Computed values

Ba2PbThO6 [P21/c] / r²SCAN + SOC / valence-band spin splitting: 0.00 meV / VB spin-splitting coefficient α: 0.00 eV Å / conduction band spin-splitting energy: 0.00 meV / spin-splitting coefficient αCB: 0.00 eV Å
YAP (YAlO₃), Mg replacing Al / r²SCAN with HSE06 band edges (remark: further charges may be stable) / zero-phonon line energy E_ZPL for capture of an electron by the defect with charge 0: 6.41 eV / Franck–Condon shift for electron capture at charge 0: 1.23 eV / average phonon energy ⟨ħω⟩ for electron trapping at a defect of charge 0: 66 meV / lower-bound estimate of the Huang–Rhys parameter S for electron trapping in charge state 0: 18.7 / classical nonradiative multiphonon (NMP) barrier for electron capture in charge state 0: 5.45 eV / free-to-bound emission peak (radiative electron capture, initial q = 0): 5.18 eV
Pd8GaSb2 [Immm] / DFT-r2SCAN / Sb 5s PDOS per atom integrated over occupied states: 1.5 / centre of gravity of the occupied Sb 5s states with respect to the Fermi energy: -10.51 eV / Sb 5p PDOS per atom integrated over occupied states: 3.2 / centre of gravity of the occupied Sb 5p states with respect to the Fermi energy: -4.68 eV
C15b Laves phase CaMgNi₄ / DFT-r2SCAN / Ni–Ni nearest-neighbor distance: 2.44 Å / closest Ca–Ni contact distance: 2.88 Å / closest Mg–Ni contact distance: 2.88 Å